DFT-r2SCAN predicts that N4 Si1 Sn1 Zn2 (space group No. 82) has an electron Frohlich coupling of 0.497, an electron polaron binding of 40 meV, an electron polaron mass of 0.24 m_e, a hole Frohlich coupling of 1.24, a hole polaron binding of 102 meV and a hole polaron mass of 1.6 m_e.

r²SCAN + spin-orbit coupling gives Ca2 In2 S5 (space group No. 164) (remark: The undoped crystal's own electrons and holes change the coefficient by 10 μV/K or more up to 10¹⁸ per cm³ at 900 K, and the second set's often at heavier doping and lower temperature too. Those values hang on the gap, and on giving electrons and holes the same relaxation time. r2SCAN usually makes a gap too narrow. HSE06 gives these bands a gap of 1.64 eV) a undoped conductivity over relaxation time (a, 600 K) of 0.00012 ×10¹⁸ per Ω m s, a undoped conductivity over relaxation time (a, 900 K) of 0.0080 ×10¹⁸ per Ω m s, a undoped conductivity over relaxation time (c, 600 K) of 4e-05 ×10¹⁸ per Ω m s and a undoped conductivity over relaxation time (c, 900 K) of 0.0020 ×10¹⁸ per Ω m s.

DFT-r2SCAN gives BaSiO3 (space group P212121) a band edge's slope at 300 K (valence edge at a fixed lattice) of 0.91 meV/K, a band edge's zero point shift (valence edge at a fixed lattice) of 416 meV and a band edge's shift at 300 K (valence edge at a fixed lattice) of 602 meV.

r²SCAN and HSE06 predicts that Cu2 Mn1 S4 Ti1 (space group No. 121) (remark: signs depend on the cell's orientation) has a piezoelectric strain coefficient (d14) of -0.9 pC/N and a piezoelectric strain coefficient (d36) of -7.0 pC/N.

r²SCAN+rVV10 predicts that C17H20O (space group Cc) has a distance to the next valence band of 0.00 eV.

rev-vdW-DF2 predicts that CsCuC2 (space group P4/mmm) has an elastic constant C33 of 270.7 GPa, an elastic constant C44 of 0.96 GPa and a Poisson's ratio (Hill average) of 0.304.

PBEsol+DMFT predicts that VMoTaO6 (space group P42nm) (remark: not the ground state) has a largest lasting moment of a d shell in the paramagnet of 0.746 μB, a largest instantaneous moment of a d shell of 1.740 μB and a mass enhancement of the quasiparticles of 1.792.

DFT-r2SCAN predicts that Cr2FeB2 (space group Immm) has a resistivity times mean free path along worst axis of 22.3 ×10⁻¹⁶ Ω m².

DFT-r2SCAN gives Fe1 Ge1 O1 Se1 (space group No. 19) a mean spins with what they induce (Fe) of 4 μB.

HSE06 + spin-orbit coupling predicts that valence-band holes in scandium sesquiselenide (space group No. 148) has a Seebeck coefficient at 900 K (doping 1e+18 per cm³) of 598 μV/K, a Seebeck coefficient at 900 K (doping 1e+19 per cm³) of 402 μV/K, a Seebeck coefficient at 900 K (doping 1e+20 per cm³) of 217 μV/K and a Seebeck coefficient at 900 K (doping 1e+21 per cm³) of 86 μV/K.

DFT-r2SCAN predicts that Ni4 Sn1 (space group No. 74) has a mean Bader basin volume (Ni) of 11.5 Å³ and a mean Bader basin volume (Sn) of 15.2 Å³.

PBEsol+D3(BJ) gives H2 N1 Na1 (space group No. 113) (-0.5% (001) biaxial strain) a calculated smallest direct gap of 2.822 eV.

DFT-r2SCAN gives Co1 Ir1 Pt6 (space group No. 139) a mean Bader charge (Co) of 0.78 e, a mean Bader charge (Ir) of 0.00 e and a mean Bader charge (Pt) of -0.13 e.

r²SCAN+rVV10 with HSE06 band edges gives a CF/WSi2N4 van der Waals heterostructure (remark: this method failed a lab check: barrier for holes) a hole barrier from the lower sheet into the upper of 3.38 eV.

DFT-r2SCAN gives In1 Pd5 Sc6 (space group No. 71) a nearest neighbours (Sc–Pd) of 2.83 Å and a nearest neighbours (Sc–In) of 2.95 Å.

r²SCAN+rVV10 predicts that lithium astatide (space group No. 186) has a magnetic moment of 0.00 μB per atom.